compound, symmetry, functional, result
MgHgCd, P4mm, PBEsol, density 9.03 g/cm³; states at Fermi level 0.32 per eV per atom
CsZnCl3, Pnma, r²SCAN+rVV10, density 3.56 g/cm³; cohesive energy 3.15 eV/atom